{"formula": "Ta₂Ni₃Si Laves phase", "case": "wavelength: 633, thickness: 10", "xc": "GGA-PBEsol", "yellowness (b*)": 1, "chroma C*": 1, "flat-surface solar absorptance [%]": 40, "daylight transmittance at a film thickness of 10 nm [%]": 21, "width of the energy window where the principal components of Re ε differ in sign [eV]": 0.00, "reflectance contrast between polarisations at 633 nm [points]": 14}